Simulation summary

[DFT-PBEsol] MnCN2 (P-6m2): volume of the conventional unit cell (Z = 2) = 87.69 Å³, volume per atom = 10.96 Å³
[DFT (r2SCAN)] GdPd4In3 (Im-3m): unit cell volume (Z = 2) = 297.9 Å³, volume per atom = 18.62 Å³
[DFT-PBEsol] Pb5STe4 (R3m): unit cell volume (hexagonal axes) = 1235 Å³, number of formula units Z = 3, volume per atom = 41.16 Å³
[DFT-PBEsol] Hf3Zr3PtSb2 (P-62m): cell volume (9 atoms) = 189.0 Å³, volume per atom = 21.00 Å³
[PET-OMAD-S+D3(BJ) (machine-learned potential)] alpha-quartz GeO2 (P3_121): volume of the conventional unit cell (Z = 3) = 117.7 Å³, volume per atom = 13.08 Å³
[r²SCAN+D4] Zn2In2S5 (R3m): unit-cell volume (hexagonal axes, 27 atoms) = 589.7 Å³
[DFT-PBEsol] NaBiSe2 (R-3m): cell volume V (hexagonal axes, Z = 3) = 316.4 Å³
[DFT (r2SCAN)] ordered HgS0.25Se0.5Te0.25 (P3m1): unit-cell volume (8 atoms) = 240.9 Å³